Computed values

According to r2SCAN+U, Fe3MoO6 in R-3 has a density of 5.63 g/cm³.
At the r2SCAN+rVV10 level, Ca6Bi3O2 in I4/mmm shows a density of 5.27 g/cm³, an energy above competing phases of 84 meV/atom, a cohesive energy of 4.22 eV/atom and a states at Fermi level of 0.39 per eV per atom.
According to r2SCAN+rVV10, melt-quenched amorphous (Al2O3)0.53(Y2O3)0.179(HfO2)0.291 (remark: a learned potential made the glass) has a density of 4.95 g/cm³.
At the DFT-PBEsol level, CoPd5CuGaS2 in C222 shows a density of 9.42 g/cm³, an energy above competing phases of 156 meV/atom and a states at Fermi level of 0.55 per eV per atom.
According to r2SCAN+rVV10, melt-quenched amorphous Si0.66Al0.26La0.08O0.629N0.801 (remark: a learned potential made the glass) has a density of 3.312 g/cm³, a Young's modulus of 160.107 GPa, a mean coordination of the cations of 4.304, a mean bond length of 1.861 Å and a formation energy of -1.996 eV/atom.
According to r2SCAN+rVV10, melt-quenched amorphous La0.61Al0.29Ba0.1O0.866N0.389 (remark: a learned potential made the glass) has a density of 5.56 g/cm³.
According to DFT (r2SCAN), orthorhombic perovskite CaIrO3 has a density of 8.15 g/cm³, an energy above competing phases of 39 meV/atom, a cohesive energy of 5.41 eV/atom and a states at Fermi level of 0.32 per eV per atom.
According to r2SCAN+rVV10, SrCaTeSe in P4/nmm has a density of 4.45 g/cm³, an energy above competing phases of 37 meV/atom and a cohesive energy of 4.49 eV/atom.
At the DFT (r2SCAN) level, BiScO3 in C2/c shows a density of 7.28 g/cm³, an energy above competing phases of 25 meV/atom and a cohesive energy of 5.51 eV/atom.
At the DFT (r2SCAN) level, Nb2Ti3Ir in R-3m shows a density of 8.556 g/cm³, a mean distance to the nearest neighbour of 2.705 Å, a lattice constant a of 5.351 Å, a lattice constant c of 12.25 Å and a mean distance from the Nb site to its 16 nearest neighbours of 3.104 Å.
At the r2SCAN+rVV10 level, amorphous Sb30Te38Se32 (remark: a learned potential made the glass) shows a density of 5.530 g/cm³, a Young's modulus of 19.596 GPa, a mean coordination of 2.476, a mean bond length of 2.747 Å and a formation energy of -0.065 eV/atom.
At the r2SCAN+D4 level, Cd2Te3I2Br2 in P-3m1 shows a density of 5.58 g/cm³ and an energy above competing phases of 47 meV/atom.
At the DFT (r2SCAN) level, Mo3NiSi4 in R3 shows a density of 6.98 g/cm³, an energy above competing phases of 157 meV/atom and a states at Fermi level of 0.47 per eV per atom.
According to DFT (r2SCAN), ScMn2Al5 in I4/mmm has a density of 3.89 g/cm³, an energy above competing phases of 15 meV/atom, a cohesive energy of 3.95 eV/atom and a states at Fermi level of 0.35 per eV per atom.
At the r2SCAN+rVV10 level, melt-quenched amorphous In20Ga20O60 (at.%) (remark: a learned potential made the glass) shows a density of 6.09 g/cm³.
According to r2SCAN+U, Cd2Ni3O8 in C2/m has a density of 6.29 g/cm³ and an energy above competing phases of 35 meV/atom.